First-principles data

When Hf5As4 in Cmce is calculated with r²SCAN, the ΔE_f is -0.96 eV/atom.